Calculated properties

YAgGa₅ (P4/mmm) was studied in r²SCAN, where its absorption of a small sphere in water (400 to 700 nm) equals 12 μm²/μm³ and its absorption of a small sphere in water (700 to 1350 nm) equals 3.2 μm²/μm³. Within r²SCAN, Co₂Ni₅Cu (Immm) is found to have an absorption of a small sphere in water (400 to 700 nm) of 13 μm²/μm³ and an absorption of a small sphere in water (700 to 1350 nm) of 3.3 μm²/μm³. Within r²SCAN, Au₂ZnGa₈ (C2/m) is found to have an absorption of a small sphere in water (400 to 700 nm) of 8.0 μm²/μm³ and an absorption of a small sphere in water (700 to 1350 nm) of 2.6 μm²/μm³. Pd3Ga2S2 (R-3m) was studied in r²SCAN, where its absorption of a small sphere in water (400 to 700 nm) equals 20 μm²/μm³ and its absorption of a small sphere in water (700 to 1350 nm) equals 8.2 μm²/μm³. LaScNiP₂ (P6₃mc) was studied in r²SCAN, where its absorption of a small sphere in water (400 to 700 nm) equals 14 μm²/μm³ and its absorption of a small sphere in water (700 to 1350 nm) equals 3.5 μm²/μm³. Zr₂Mo (C2/m) was studied in r²SCAN, where its absorption of a small sphere in water (400 to 700 nm) equals 11 μm²/μm³ and its absorption of a small sphere in water (700 to 1350 nm) equals 5.1 μm²/μm³. Within r²SCAN, Ca4AlSn3 (Pmm2) is found to have an absorption of a small sphere in water (400 to 700 nm) of 13 μm²/μm³ and an absorption of a small sphere in water (700 to 1350 nm) of 5.2 μm²/μm³. Within r²SCAN, NbW₃ (Fm3̄m) is found to have an absorption of a small sphere in water (400 to 700 nm) of 12 μm²/μm³ and an absorption of a small sphere in water (700 to 1350 nm) of 4.2 μm²/μm³.